First-principles data

Within PBEsol+DMFT, HfNbBN in R3m (with the lattice vectors of HfNbCN) is found to have a largest paramagnetic-state d-shell local moment at long times of 0.000 Bohr magnetons, a max. d-shell μ<sub>inst</sub> of 1.654 Bohr magnetons and a quasiparticle mass enhancement 1/Z of 1.039. SrPdMnGe<sub>2</sub> in I-4m2 was studied in PBEsol+DMFT, where its largest paramagnetic-state d-shell local moment at long times equals 3.295 Bohr magnetons and its max. d-shell μ<sub>inst</sub> equals 3.499 Bohr magnetons. Co3Ni3In2 in R3m was studied in PBEsol+DMFT, where its largest paramagnetic-state d-shell local moment at long times equals 1.762 Bohr magnetons and its max. d-shell μ<sub>inst</sub> equals 1.932 Bohr magnetons. Within PBEsol+DMFT, Co<sub>4</sub>PdNi in Amm2 is found to have a largest paramagnetic-state d-shell local moment at long times of 1.013 Bohr magnetons, a max. d-shell μ<sub>inst</sub> of 1.697 Bohr magnetons and a quasiparticle mass enhancement 1/Z of 2.405.